At the HSE level, Zn3PCl3 (space group Pm) shows a conventional cell volume (Z = 1) of 174.7 Å³.
At the r2SCAN+U level, rhombohedral InUCl6 (space group R-3) shows a conventional cell volume (hexagonal axes, 24 atoms) of 784.6 Å³.